Within LDA, a sheet of BiSbSe2Te (bilayer, one layer rotated by 180°, Se directly above Te) (remark: doubtful: it includes the strain energy of another functional's geometry) is found to have an interlayer binding energy of the bilayer of 0.271 J/m^2.
Within PBE+D3(BJ), a sheet of ZrSeTe (bilayer, parallel stacking, Te over Se) is found to have an interlayer binding energy of the bilayer of 0.297 J/m^2.
A sheet of GeSc2Se2Te2 (bilayer, one layer rotated by 180°, Se directly above Te) was studied in LDA, where its interlayer binding energy of the bilayer equals 0.126 J/m^2.
Within LDA+SOC, a sheet of BSb (two layers, parallel, Sb over B) is found to have an interlayer binding energy of the bilayer of 0.469 J/m^2.
Within PBE+D3(BJ), a sheet of GaTe (two layers, turned 180°, Te over Ga) is found to have an interlayer binding energy of the bilayer of 0.304 J/m^2.
Within rev-vdW-DF2, a sheet of tungsten(IV) sulfide (WS2) (bilayer, 0° twist, S atop S) is found to have an interlayer binding energy of the bilayer of 0.230 J/m^2.
A sheet of molybdenum(IV) telluride (MoTe2) (untwisted bilayer, Te facing a hollow of the other layer) was studied in rev-vdW-DF2, where its interlayer binding energy of the bilayer equals 0.336 J/m^2.
Within PBE+D3(BJ), a sheet of MoSSe (untwisted bilayer, S facing a hollow of the other layer) is found to have an interlayer binding energy of the bilayer of 0.512 J/m^2.
Within r²SCAN+D3(BJ), a sheet of Al2SeS (bilayer, parallel stacking, Se over Al) is found to have an interlayer binding energy of the bilayer of 0.237 J/m^2.
A sheet of cadmium diiodide (CdI2) (180°-twisted bilayer, I-on-I stacking) was studied in PBE+D3(BJ), where its interlayer binding energy of the bilayer equals 0.136 J/m^2.
A sheet of InGaTe2 (180°-twisted bilayer, Te-on-Te stacking) was studied in PBE+D3(BJ), where its interlayer binding energy of the bilayer equals 0.183 J/m^2.
A sheet of LuTlPI (bilayer, parallel stacking, Tl over Lu) was studied in rev-vdW-DF2, where its interlayer binding energy of the bilayer equals 0.220 J/m^2.
Within MACE-MPA-0+D3(BJ) (machine-learned potential), a sheet of PbHgTe2 (180°-twisted bilayer, Te-on-Te stacking) is found to have an interlayer binding energy of the bilayer of 0.186 J/m^2.
A sheet of Cd2AsI (two layers, turned 180°, I over As) was studied in PET-OMat-S+D3(BJ) (machine-learned potential), where its interlayer binding energy of the bilayer equals 0.192 J/m^2.
A sheet of MoSTe (double layer, 180° relative rotation, S facing a hollow of the other layer) was studied in optB88-vdW, where its interlayer binding energy of the bilayer equals 0.390 J/m^2.
Within rev-vdW-DF2, a sheet of Si3H (180°-twisted bilayer, H-on-H stacking) is found to have an interlayer binding energy of the bilayer of 0.054 J/m^2.